Simulation summary

Calculations on PtP₂S₆ (space group C2, no. 5) with vdW-DF3-opt2 yield a total magnetic moment of 0.00 μB per formula unit.

With r2SCAN+rVV10, we obtain for CsAs₃O₅ (space group P2₁/c, no. 14) a total magnetic moment of 0.00 μB per formula unit.